First-principles data

Task: estimate the optB88-vdW result for a Sc-for-Zr substitution (ScZr) in ZrZn3 in P63/mmc (1 of 6 replaced).
Answer: electronic density of states near the Fermi level (within about 0.4 eV) 0.413 states/eV per atom

Task: estimate the SOGGA result for Al substituting for Li in MgLi3 in Pm-3m (1 in 24).
Answer: electronic density of states near the Fermi level (within about 0.4 eV) 0.421 states/eV per atom

Q: What does TM give for CaRu2SiGe in I4mm?
A: The electronic density of states near the Fermi level (within about 0.4 eV) is 0.458 states/eV per atom.

Q: What does optB86b-vdW give for Ta2W2S7Se in P3m1?
A: The electronic density of states near the Fermi level (within about 0.4 eV) is 0.440 states/eV per atom.

Q: What does SOGGA give for Hf3Ta2TiN6 in P3m1?
A: The electronic density of states near the Fermi level (within about 0.4 eV) is 0.270 states/eV per atom.

Q: What does DFT-r2SCAN give for Ti5MoN6 in P-62m (on the lattice of W5MoN6)?
A: The electronic density of states near the Fermi level (within about 0.4 eV) is 0.342 states/eV per atom, the spin polarisation of the electronic states near the Fermi level is -12.63 % and the largest on-site spin moment is 0.618 μB.

Q: What does DFT-PBEsol give for Hf11Ru in Immm?
A: The electronic density of states near the Fermi level (within about 0.4 eV) is 1.047 states/eV per atom.

Q: What does DFT-PBEsol give for MnCo2Pt8 in C2/m ((100) biaxial strain, ε = -3%)?
A: The electronic density of states near the Fermi level (within about 0.4 eV) is 1.115 states/eV per atom, the spin polarisation of the electronic states near the Fermi level is -16.14 %, the largest on-site spin moment is 3.452 μB, the strain energy is 28.72 meV/atom and the mean in-plane stress σ∥ (positive = tensile) is -11.35 GPa.

Q: What does DFT-r2SCAN give for a S-for-P substitution (SP) (next to 3 Nb and 3 Ti) in TiNb3C2P2 in P3m1 (1 of 8 replaced)?
A: The electronic density of states near the Fermi level (within about 0.4 eV) is 0.302 states/eV per atom.

Task: estimate the DFT-PBEsol result for AuAgPd2In in Cm.
Answer: electronic density of states near the Fermi level (within about 0.4 eV) 0.456 states/eV per atom

Q: What does HSE03 give for Zr3Pd2Al in P4/mmm?
A: The electronic density of states near the Fermi level (within about 0.4 eV) is 0.777 states/eV per atom.

Task: estimate the DFT-r2SCAN result for a neutral Zr vacancy defect (VZr) in Zr2Pd9Cu in P4/mmm (24-atom simulation cell).
Answer: electronic density of states near the Fermi level (within about 0.4 eV) 0.827 states/eV per atom

Q: What does DFT-HSE06 give for Ti5ZnSb2 in I4/mcm?
A: The electronic density of states near the Fermi level (within about 0.4 eV) is 0.581 states/eV per atom.

Q: What does DFT-HSE06 give for a Sn-for-In substitution (SnIn) in Sc10In3Te3 in P-62m (1 of 6 replaced)?
A: The electronic density of states near the Fermi level (within about 0.4 eV) is 0.601 states/eV per atom.

Task: estimate the r2SCAN+rVV10 result for Y6Co4NiPd in I4/mmm (+2.4% uniaxial strain along [100], other dimensions held).
Answer: electronic density of states near the Fermi level (within about 0.4 eV) 0.480 states/eV per atom, spin polarisation of the electronic states near the Fermi level 17.96 % and largest on-site spin moment 1.395 μB

Task: estimate the SOGGA11 result for a P-for-B substitution (PB) in CrB-type niobium monoboride (1 of 14 replaced).
Answer: electronic density of states near the Fermi level (within about 0.4 eV) 0.294 states/eV per atom